Calculated properties

When C6H6N6S [P2_1/c] is calculated with r2SCAN+rVV10, the ΔE(VB1–VB2) is 0.00 eV.
We ran r²SCAN on Y2O2(CO3) [Ama2] and found that its ΔE(VB1–VB2) is 0.00 eV.
We ran r²SCAN on F3 Y1 [P6_3/mmc] and found that its ΔE(VB1–VB2) is 0.18 eV.
When Cl6 Hg1 Li1 Pa1 [P-31c] is calculated with r2SCAN+rVV10, the ΔE(VB1–VB2) is 0.00 eV.
We ran r2SCAN+rVV10 on Ag2 Br6 Hg1 Sr1 [R3] and found that its ΔE(VB1–VB2) is 0.00 eV.
We ran r2SCAN+rVV10 on ordered W0.75Mo0.25Se2 [P-6m2] and found that its ΔE(VB1–VB2) is 0.06 eV.
When La1 Na1 Pb2 S4 [I4/mmm] is calculated with r2SCAN+rVV10, the ΔE(VB1–VB2) is 0.17 eV.
We ran r²SCAN on InAlTeO6 [P-31c] and found that its ΔE(VB1–VB2) is 0.00 eV.
When La2 N4 U1 [Pbam] is calculated with r²SCAN, the ΔE(VB1–VB2) is 0.00 eV.
When Sr2MgBiP [Cmc21] is calculated with r2SCAN+rVV10, the ΔE(VB1–VB2) is 0.05 eV.
We ran r²SCAN on PrTa3O9 [P21/m] and found that its ΔE(VB1–VB2) is 0.00 eV.
When XeF3 [P21/c] is calculated with r2SCAN+rVV10, the ΔE(VB1–VB2) is 0.00 eV.
We ran r²SCAN on Ge1 Li1 Rh1 Zr1 [F-43m] and found that its ΔE(VB1–VB2) is 0.00 eV.
We ran r2SCAN+rVV10 on CsAsP2Se7 [C2] and found that its ΔE(VB1–VB2) is 0.29 eV.
We ran r²SCAN on CaTm2S4 [Pnma] and found that its ΔE(VB1–VB2) is 0.11 eV.
When Ge1 O5 Pt1 Sr1 [C2/c] is calculated with r²SCAN, the ΔE(VB1–VB2) is 1.21 eV.